Within r²SCAN, La4ZnIn2 (R-3m) is found to have an AFM–PM transition temperature TN of 70 K, a T_MFA of 107 K and an energy width of the spin-wave spectrum of 319 meV.